Calculated properties

Within BEEF-vdW, cubic ordered Zn0.25Hg0.75Se (P-43m, cubic) is found to have a mixing energy relative to ZnSe and HgSe in the F-43m structure of 11.51 meV/atom.